YSc3(BO3)4 in R32; r2SCAN meta-GGA (remark: signs depend on the cell's orientation); piezoelectric polarisation per unit strain, e$_{11}$ 0.61 C/m2; piezoelectric polarisation per unit strain, e$_{14}$ -0.32 C/m2
SnAu$_{2}$BaSe$_{4}$ in C222$_{1}$, orthorhombic; r²SCAN+rVV10 and r²SCAN (remark: signs depend on the cell's orientation); piezoelectric polarisation per unit strain, e$_{14}$ 0.05 C/m2; piezoelectric polarisation per unit strain, e$_{25}$ 0.06 C/m2; piezoelectric polarisation per unit strain, e$_{36}$ -0.07 C/m2
ZnCrTiP$_{3}$O$_{12}$ in R3c, rhombohedral; r²SCAN+U and HSE06 (remark: signs depend on the cell's orientation); piezoelectric polarisation per unit strain, e$_{15}$ -0.01 C/m2; piezoelectric polarisation per unit strain, e$_{22}$ 0.07 C/m2; piezoelectric polarisation per unit strain, e$_{31}$ -0.05 C/m2; piezoelectric polarisation per unit strain, e$_{33}$ -0.12 C/m2
Al$_{4}$BaS$_{7}$ in Pmn2$_{1}$, orthorhombic; r2SCAN meta-GGA (remark: signs depend on the cell's orientation); piezoelectric polarisation per unit strain, e$_{15}$ 0.21 C/m2; piezoelectric polarisation per unit strain, e$_{24}$ 0.12 C/m2; piezoelectric polarisation per unit strain, e$_{31}$ 0.13 C/m2; piezoelectric polarisation per unit strain, e$_{32}$ 0.16 C/m2; piezoelectric polarisation per unit strain, e$_{33}$ -0.36 C/m2
MnNa$_{6}$Te$_{4}$ in P6$_{3}$mc, hexagonal; r²SCAN+rVV10 and HSE06 (remark: signs depend on the cell's orientation); piezoelectric polarisation per unit strain, e$_{15}$ 0.08 C/m2; piezoelectric polarisation per unit strain, e$_{31}$ 0.13 C/m2; piezoelectric polarisation per unit strain, e$_{33}$ -0.36 C/m2
PtBaTeO$_{6}$ in P312, trigonal; r2SCAN meta-GGA (remark: signs depend on the cell's orientation); piezoelectric polarisation per unit strain, e$_{14}$ -0.07 C/m2; piezoelectric polarisation per unit strain, e$_{22}$ -0.27 C/m2